Calculated properties

Zn2SnSiN4 (I-4, tetragonal)
functional: r2SCAN
remark: signs depend on the cell's orientation
Pockels coefficient (r51): 0.72 pm/V
Pockels coefficient (r13): 0.60 pm/V
Pockels coefficient (r41): 0.12 pm/V
Pockels coefficient (r63): 0.06 pm/V